First-principles data

Task: estimate the r2SCAN result for RuPrBa2O6 [#12].
Answer: density 6.53 g/cm3

Task: estimate the r2SCAN result for Ge5Se4S [#12] (remark: may be too low, without LO-TO splitting).
Answer: phonon cut-off frequency ν_max 226 cm-1

Task: estimate the r2SCAN+rVV10 result for hexagonal Ti(0001) with a fcc Cu(111) overlayer, lattice match 2.
Answer: work of separation (WoS) 4.06 J/m^2, minimum distance across the interface d_min 2.42 Å and Φ(Cu) − Φ(Ti) 0.111 eV

Task: estimate the r2SCAN+rVV10 with HSE06 band edges result for the sulfur self-interstitial (S_i) in SnZrS3 [#62] (remark: further charges may be stable).
Answer: zero-phonon line for hole capture in charge state -2 0.91 eV, lattice relaxation energy for hole capture by the -2 charge state 0.39 eV, average phonon energy ⟨ħω⟩ for hole trapping at a defect of charge -2 23 meV, S (Huang–Rhys, lower bound) for h⁺ capture at q = -2 16.6, classical activation energy for non-radiative capture of a hole by the defect with charge -2 0.18 eV and PL peak position for radiative hole capture by the -2 charge state 0.52 eV

Task: estimate the r2SCAN with HSE06 band edges result for silicon replacing boron (Si_B) in BaZnBO3F [#174].
Answer: zero-phonon line for hole capture in charge state 0 3.07 eV, lattice relaxation energy for hole capture by the 0 charge state 1.98 eV, average phonon energy ⟨ħω⟩ for hole trapping at a defect of charge 0 54 meV, S (Huang–Rhys, lower bound) for h⁺ capture at q = 0 36.9, classical activation energy for non-radiative capture of a hole by the defect with charge 0 0.15 eV and PL peak position for radiative hole capture by the 0 charge state 1.09 eV

Task: estimate the MS-B86bl result for Mo2Ti2S5Te3 [#156] (uniaxially strained by +2.25% along [1-100]).
Answer: computed bandgap 0.00 eV

Task: estimate the r2SCAN+rVV10 with HSE06 band edges result for vanadium replacing zinc in ZnCdTe2 [#115] (optimal growth conditions for forming the defect).
Answer: ΔH_f (E_F = E_VBM + E_g/2) 1.03 eV

Task: estimate the HSE06 result for AuCuS4 [#13].
Answer: computed lowest direct bandgap 1.09 eV, computed band gap with SOC 0.70 eV and computed lowest direct bandgap including spin-orbit interaction 1.12 eV